DFT results

With DFT (LDA), we obtain for Bi2 Se3 (space group Pnma) a cell volume of 528.9 Å³ and a number of formula units Z of 4.

With DFT-r2SCAN, we obtain for In2GaP3 (space group Immm) a cell volume of 233.4 Å³ and a number of formula units Z of 2.

With r2SCAN+rVV10, we obtain for Pb1 S1 (space group Pnma) a cell volume of 209.6 Å³, a number of atoms in the cell of 8 and a volume per atom of 26.20 Å³.

With vdW-DF-cx, we obtain for Li2 O1 (space group Pn-3m) a cell volume (Z = 2) of 76.07 Å³.

With DFT-r2SCAN, we obtain for Au3 Bi1 Sb1 (space group P-1) a cell volume (10 atoms) of 226.2 Å³ and a volume per atom of 22.62 Å³.

With DFT-PBEsol, we obtain for ZrNbMo (space group P3m1) a cell volume (Z = 1) of 53.66 Å³ and a volume per atom of 17.89 Å³.

Calculations on Ga1 Lu2 Pt2 (space group C2/m) with DFT-PBEsol yield a cell volume of 193.1 Å³ and a number of formula units Z of 2.

With r2SCAN+rVV10, we obtain for Nb2 O8 W1 (space group P2_1/m) a cell volume of 306.0 Å³ and a number of formula units Z of 2.